First-principles data

Formula & Symmetry & System & Method & Remark & Result \\
\hline
Ca2InGaO5 & Cmc21 & - & DFT (r2SCAN) & - & maximum longitudinal piezoelectric coefficient e$_{33}$* 0.68 C/m²; piezoelectric coefficient d$_{33}$ maximized over crystal orientation 5.8 pC/N; largest shear piezoelectric strain coefficient 7.7 pC/N; magnitude of the hydrostatic piezoelectric coefficient d$_h$ 3.3 pC/N; maximum longitudinal piezoelectric voltage coefficient 53.9 mV m/N; highest thickness coupling coefficient k_t² 2.6 % \\
lanthanum fluorocarbonate & P-62m, hexagonal & Ca-on-La substitution (Ca$_{La}$) & hybrid DFT (HSE06) & further charges may be stable; The perfect crystal gains by a distortion that a defect or a carrier set off in another calculation, so it is probably unstable at 0 K, and these numbers are for the undistorted form & (0/−) level relative to the valence band maximum 0.64 eV; (0/−) level's depth below the conduction band minimum 6.20 eV \\
BiTeSe$_4$ & P2/m, monoclinic & - & rVV10 & without LO-TO splitting & highest phonon wavenumber at q = 0 (without LO–TO splitting) 189 1/cm \\
V$_6$ZnGa & Amm2, orthorhombic & - & DFT (r2SCAN) & - & shortest V–V distance 2.53 angstrom; first-neighbor distance r(V–Ga) 2.56 angstrom; first-neighbor distance r(V–Zn) 2.56 angstrom \\